First-principles data

Calculations on Cu2SiO3 in Cmc21 with B3LYP yield a volume of the unit cell of 322.1 Å³ and a number of atoms in the cell of 24.